[PBE0] Zn4Dy8Ba5O21 (I4/m): conventional cell volume = 1077 Å³, number of formula units Z = 2, volume per atom = 14.17 Å³
[DFT (PBEsol)] L10 PdFe: unit cell volume (2 atoms) = 26.47 Å³, volume per atom = 13.23 Å³